Calculated properties

- rhombohedral Zr2PtAl3 (space group R-3m): r2SCAN unit cell volume (hexagonal axes) 310.1 Å³, number of formula units Z 3
- orthorhombic MnFeZn4 (space group Immm): HSE06 unit cell volume (Z = 2) 175.2 Å³, volume per atom 14.60 Å³
- orthorhombic KCuS (space group Pnma): r2SCAN+rVV10 unit cell volume (Z = 4) 343.2 Å³
- trigonal Na2AgF3 (space group P-3m1): r2SCAN unit cell volume (Z = 1) 76.98 Å³
- B20 CoSi: vdW-DF3-opt2 unit cell volume (8 atoms) 86.00 Å³
- hexagonal TaV3B8 (space group P6/mmm): r2SCAN unit cell volume (Z = 1) 97.20 Å³
- rhombohedral CoInF6 (space group R-3): r2SCAN unit cell volume (hexagonal axes, Z = 3) 314.2 Å³
- tetragonal La2LuAlO6 (space group P4/mmm): PBE unit cell volume (10 atoms) 133.2 Å³, volume per atom 13.32 Å³
- orthorhombic NaAg3HfS4 (space group Imm2): HSE06 unit cell volume (Z = 4) 977.7 Å³
- tetragonal Sr2NiPt3Ge4 (space group P-4m2): HSE06 unit cell volume (Z = 1) 192.0 Å³
- tetragonal YMn2SiP (space group I4mm): r2SCAN+rVV10 unit cell volume 149.2 Å³, number of atoms in the cell 10, volume per atom 14.92 Å³
- tetragonal Sc2Ru5GaB2 (space group P4/mbm): r2SCAN unit cell volume 261.4 Å³, number of formula units Z 2